| Crystal | Space group | Functional | Result |
|---|---|---|---|
| CsRbSrH4 | Cmcm | PBEsol | volume of the unit cell 679.4 Å³; number of formula units Z 4; volume per atom 24.26 Å³ |
| w-BN | P6₃mc | optB88-vdW | conventional cell volume (Z = 2) 24.15 Å³; volume per atom 6.036 Å³ |